Calculated properties

r²SCAN+U predicts that Mg7Bi2O10 (P21) has a magnetic moment of 0.00 μB/formula unit.
r2SCAN meta-GGA predicts that GdHS (P-6m2) has a magnetic moment of 0.00 μB/formula unit.
r²SCAN+D4 predicts that YSeCl (P21/m) has a magnetic moment of 0.00 μB/formula unit.
r2SCAN meta-GGA predicts that Zr4W3Mo3Si2 (P-6m2) has a magnetic moment of 0.00 μB/formula unit.
HSE06+D3 predicts that RhBiS (P213) has a magnetic moment of 0.00 μB/formula unit.
r2SCAN meta-GGA predicts that ScBi3O6 (R-3) has a magnetic moment of 0.00 μB/formula unit.
r2SCAN meta-GGA gives Tl2PdSnSe4 (I4/mcm) a magnetic moment of 0.00 μB/formula unit.
r2SCAN meta-GGA predicts that Al4Zn2Au3Pd3 (P1) has a magnetic moment of 0.00 μB/formula unit.
HSE06 hybrid DFT gives DyKO2 (R-3m) (remark: other calculations of this phase find no net moment) a magnetic moment of 5.0 μB/formula unit.
optPBE-vdW gives Pt3PdNi4 (Pmm2) (remark: another spin order may be lower) a magnetic moment of 3.74 μB/formula unit.
r2SCAN meta-GGA predicts that NiP2 (Pnnm) has a magnetic moment of 0.00 μB/formula unit.
r²SCAN+rVV10 predicts that Ti5Te6 (P-3m1) (remark: the magnetic order is undecided) has a magnetic moment of 0.15 μB/formula unit.
r²SCAN+rVV10 gives HfBiYO5 (P21/c) a magnetic moment of 0.00 μB/formula unit.
vdW-DF2 gives Ga5Gd3O12 (Ia-3d) (remark: in its own antiferromagnetic order) a magnetic moment of 0.00 μB/formula unit.
r2SCAN meta-GGA gives GdCdSn (P63/mmc) a magnetic moment of 0.00 μB/formula unit.
r²SCAN+rVV10 predicts that CrGaGeS5 (Pmn21) has a magnetic moment of 0.00 μB/formula unit.